{"compound": "CdI2-type stannic selenide", "method": "PBE+D3(BJ)", "unit cell volume [Å³]": 76.77, "number of formula units Z": 1}
{"compound": "La5N4Sb", "space_group": "C2/m", "method": "DFT-PBEsol", "volume of the unit cell (20 atoms) [Å³]": 438.8}
{"compound": "MoWO6", "space_group": "Pmn21", "method": "r²SCAN+U+rVV10", "volume of the conventional unit cell [Å³]": 196.3, "number of formula units Z": 2}
{"compound": "OsZrP", "space_group": "P-62m", "method": "DFT-r2SCAN", "conventional cell volume (9 atoms) [Å³]": 138.1}
{"compound": "LuYRh8B8", "space_group": "P-4m2", "method": "DFT-r2SCAN", "conventional cell volume [Å³]": 207.5, "number of formula units Z": 1}
{"compound": "TiZrN2", "space_group": "P4/mmm", "method": "DFT (LDA)", "cell volume [Å³]": 41.94, "number of atoms in the cell": 4}
{"compound": "Ba", "space_group": "Im-3m", "method": "DFT (LDA)", "volume of the conventional unit cell (2 atoms) [Å³]": 108.6}
{"compound": "Ni3Fe2", "space_group": "I4/mmm", "method": "DFT-r2SCAN", "cell volume V [Å³]": 110.3, "number of formula units Z": 2}
{"compound": "rh-indium sesquioxide", "method": "DFT-r2SCAN", "volume of the conventional unit cell (hexagonal axes, 30 atoms) [Å³]": 382.6, "volume per atom [Å³]": 12.75}
{"compound": "AlKSbCl7", "space_group": "R3", "method": "DFT-PBE", "cell volume V (hexagonal axes, 30 atoms) [Å³]": 1120, "volume per atom [Å³]": 37.34}
{"compound": "GaAlSeS", "space_group": "P3m1", "method": "SevenNet-0+D3(BJ) (machine-learned potential)", "conventional cell volume [Å³]": 92.81, "number of formula units Z": 1}
{"compound": "AuCuBeSiSe4", "space_group": "I-4", "method": "optPBE-vdW", "cell volume [Å³]": 350.1, "number of atoms in the cell": 16}
{"compound": "Mn2FePb", "space_group": "F-43m", "method": "HSE03", "remark": "not the ground state", "unit cell volume [Å³]": 299.2, "number of atoms in the cell": 16}
{"compound": "Ta2WMo", "space_group": "F-43m", "method": "DFT-HSE06", "unit cell volume (16 atoms) [Å³]": 264.7}
{"compound": "Ca2B2SiO7", "space_group": "P-421m", "method": "DFT-r2SCAN", "unit cell volume [Å³]": 243.8, "number of formula units Z": 2}
{"compound": "BaPd2As2", "space_group": "P4/mmm", "method": "DFT-PBEsol", "cell volume [Å³]": 105.8, "number of atoms in the cell": 5}